Crystal, Space group, System, Theory, Lowest zone-center optical phonon frequency (negative if imaginary) [cm⁻¹]
InGa3N4, R3m, +2.25% [1-100]/[11-20] shear strain, GFN1-xTB (tight binding), 58.98
K5H4F, R-3m, +1.2% [0001]/[11-20] shear strain, r2SCAN meta-GGA, 50.77
TiTa7, P4/mmm, constrained to the TiMo7 lattice, r2SCAN meta-GGA, 99.10
ICl3, P-1, -, r²SCAN+D3(BJ), 53.26